[GGA-PBEsol] Sc2MnOs2Sn [P-3m1]: unit cell volume (Z = 1) = 97.66 Å³